At the r2SCAN level, monoclinic FLaO4Te in No. 12 shows a principal component of the electric field gradient at the lanthanum site of -8.58 ×10²¹ V/m², a La quadrupolar asymmetry parameter ηQ of 0.07, a magnitude of e²qQ/h at the La site of 42.7 MHz, a highest pure quadrupole resonance frequency of lanthanum of 9.16 MHz, a principal component of the electric field gradient at the tellurium site of 7.18 ×10²¹ V/m² and a Te quadrupolar asymmetry parameter ηQ of 0.65. According to r2SCAN, orthorhombic ErGeMn in No. 62 has an elastic tensor component C11 of 174 GPa, an elastic tensor component C12 of 55.1 GPa, an elastic tensor component C13 of 43.3 GPa, an elastic tensor component C22 of 161 GPa, an elastic tensor component C23 of 60.4 GPa and an elastic tensor component C33 of 127 GPa. According to r2SCAN, LaIr2Al3 in C2/m has an average volume per atom of 18.5 Å3/atom. At the r2SCAN level, monoclinic AgGeIrO6 in No. 15 shows an elastic tensor component C46 of 10.6 GPa. At the r²SCAN+rVV10 level, orthorhombic CoCsScSe3 in No. 63 shows an average Bader volume per Cs atom of 36.1 Å^3, an average Bader volume per Co atom of 13.4 Å^3, an average Bader volume per Sc atom of 10.7 Å^3 and an average Bader volume per Se atom of 33.9 Å^3. According to r²SCAN+DMFT at 600 K, paramagnetic, with an assumed rate for phonons, triclinic O6Ta2Ti in No. 2 (remark: with mostly assumed scattering) has a dc resistivity ρ at T = 600 K (DMFT) of 762 μΩ cm. According to r²SCAN0, rhombohedral GaIn3N7Sc3 in No. 160 has a computed VBM–CBM gap of 3.17 eV. At the r2SCAN level, the (110) monoclinic Ba4N4U surface in No. 5 shows a surface energy γ of 0.31 J m⁻². At the r2SCAN level, tetragonal Hf6InMg in No. 123 shows a bulk elastic modulus of 101 GPa. According to r²SCAN+rVV10 with HSE06 band edges, ZnSiAs2(100) (I-42d) contacted by PdGa(100) (P213) (remark: this method failed a lab check: a barrier's change between two metals on one substrate) has a φBn of 1.23 eV and a φBp of 0.461 eV. At the r2SCAN level, monoclinic MoN2OSr in No. 14 shows an electron effective mass me* at 3° from c of 0.58 m_0, a me* (3° from a*) of 0.64 m_0 and an electron mass parallel to the b-axis of 17 m_0. At the r²SCAN+rVV10 level, orthorhombic BaP2Pd in No. 38 shows an interband contribution to ε2 at 3 eV of 5.3 and an interband contribution to ε2 at 5 eV of 6.5.